DFT results

crystal; symmetry; method; unit cell volume [Å³]; number of formula units Z
rock-salt SnSe; Fm-3m; DFT (PBE); 221.6; 4